First-principles data

With SCAN, we obtain for Ca2LaAl9 [R-3m] (remark: doubtful: it includes the strain energy of another functional's geometry) a ΔHf of -0.3 eV per atom. With r2SCAN, we obtain for spinel magnesium thiochromite a ΔHf of -1.3 eV per atom. Calculations on Ti2SnS4 [C2/m] with r2SCAN yield a ΔHf of -1.2 eV per atom. With r2SCAN+SOC, we obtain for Pd5Ge [No. 12] a ΔHf of -0.3 eV per atom. Calculations on TaPtGa [F-43m] with r2SCAN yield a ΔHf of -0.7 eV per atom. Calculations on Ir3P2 [No. 115] with r2SCAN+rVV10 yield a ΔHf of -0.4 eV per atom. With PBEsol, we obtain for Ag7In2 [No. 164] a ΔHf of 0.0 eV per atom. With r2SCAN, we obtain for Fe4Pd5Ag [No. 123] a ΔHf of -0.1 eV per atom. Calculations on C13H14ClN5 [P-1] with r2SCAN+rVV10 yield a ΔHf of 0.0 eV per atom. Calculations on MgHfYAg [No. 99] with PET-MAD-S 1.6 (machine-learned potential) yield a ΔHf of 0.0 eV per atom. With SevenNet-l3i5 (machine-learned potential), we obtain for Zr6RuSi2 [P-62m] a ΔHf of -0.6 eV per atom. Calculations on Mg2PbSeS2 [No. 12] with r2SCAN yield a ΔHf of -1.2 eV per atom.